Computed values

| Compound | Symmetry | Theory | Formation energy [eV atom⁻¹] |
|---|---|---|---|
| Sc2Ni5As3 | Cmc2_1, #36 | r²SCAN | -0.67 |
| La3Y2In | P-1, #2 | r²SCAN | -0.20 |